{"compound": "monoclinic PtS3Se2Y6", "space_group": "C2/m", "method": "r2SCAN", "energy above the convex hull [meV per atom]": 21, "cohesive energy [eV atom⁻¹]": 5.72, "density of states at the Fermi level [per eV per atom]": 0.46, "band value of the electronic specific heat coefficient [mJ/(mol K²)]": 12.8, "volumetric mass density [g cm⁻³]": 5.97, "E_form (SOC) [eV atom⁻¹]": -2.026}
{"compound": "SiB:H glass (6 at.% Si, 60 at.% B and 34 at.% H, density 1.976 g/cm³)", "method": "r2SCAN+rVV10", "remark": "a learned potential made the glass", "phonon entropy at room temperature [k_B per atom]": 0.754, "zero point energy E_ZP [meV per atom]": 169}
{"compound": "Mn5Pt", "space_group": "Cmmm", "method": "PBEsol+DMFT", "electronic specific heat coefficient C_el/T [mJ/(mol K²)]": 72.72}
{"compound": "rhombohedral CuNi2Y", "space_group": "R-3m", "method": "r2SCAN", "energy above the convex hull [meV per atom]": 86, "cohesive energy [eV atom⁻¹]": 4.56, "density of states at the Fermi level [per eV per atom]": 0.47, "band value of the electronic specific heat coefficient [mJ/(mol K²)]": 4.44, "volumetric mass density [g cm⁻³]": 7.03}
{"compound": "rhombohedral Cl18K2Nb6Sr", "space_group": "R-3", "method": "r2SCAN", "S_vib at 50 K [J/(mol K)]": 108, "S_vib at 100 K [J/(mol K)]": 308, "S_vib at 200 K [J/(mol K)]": 648, "S_vib at 298 K [J/(mol K)]": 886, "S_vib at 600 K [J/(mol K)]": 1336, "S_vib at 1000 K [J/(mol K)]": 1677}
{"compound": "Ca2InAlSe5", "space_group": "Cmc21", "method": "r2SCAN+rVV10", "constant-volume heat capacity at 50 K [J/(mol K)]": 81.9, "constant-volume heat capacity at 100 K [J/(mol K)]": 153.0, "constant-volume heat capacity at 200 K [J/(mol K)]": 198.9, "constant-volume heat capacity at 298 K [J/(mol K)]": 211.5, "constant-volume heat capacity at 600 K [J/(mol K)]": 221.4, "constant-volume heat capacity at 1000 K [J/(mol K)]": 223.2}
{"compound": "SrY2NiO5", "space_group": "P21/c", "method": "PET-OMat, harmonic, at constant volume, on a structure that the potential relaxed and DFT didn't", "MLIP harmonic C_V(298 K) [J/(mol K)]": 188.1}
{"compound": "orthorhombic CrIr5Ru2", "space_group": "Fmm2", "method": "r2SCAN", "energy above the convex hull [meV per atom]": 33, "cohesive energy [eV atom⁻¹]": 6.58, "density of states at the Fermi level [per eV per atom]": 0.94, "band value of the electronic specific heat coefficient [mJ/(mol K²)]": 17.68, "volumetric mass density [g cm⁻³]": 18.23, "E_form (SOC) [eV atom⁻¹]": -0.123}
{"compound": "tetragonal MgNi2Si2", "space_group": "I4/mmm", "method": "PBEsol+DMFT", "electronic specific heat coefficient C_el/T [mJ/(mol K²)]": 6.075}
{"compound": "cubic GaRhV6", "space_group": "Pm-3", "method": "PBEsol+DMFT", "electronic specific heat coefficient C_el/T [mJ/(mol K²)]": 29.624}
{"compound": "Tl3MnSb2Se6", "space_group": "C2/m", "method": "r2SCAN+rVV10", "energy above the convex hull [meV per atom]": 15, "cohesive energy [eV atom⁻¹]": 3.16, "density of states at the Fermi level [per eV per atom]": 0.37, "band value of the electronic specific heat coefficient [mJ/(mol K²)]": 10.4, "volumetric mass density [g cm⁻³]": 7.26, "E_form (SOC) [eV atom⁻¹]": -0.436}
{"compound": "monoclinic C4Ti5V", "space_group": "C2/m", "method": "r2SCAN", "energy above the convex hull [meV per atom]": 109, "cohesive energy [eV atom⁻¹]": 6.62, "density of states at the Fermi level [per eV per atom]": 0.67, "band value of the electronic specific heat coefficient [mJ/(mol K²)]": 15.7, "volumetric mass density [g cm⁻³]": 4.80}